First-principles data

crystal	symmetry	method	unit-cell volume (hexagonal axes, Z = 3) [Å³]
SnHg2ZnTe4	#160	DFT (PBEsol)	839.6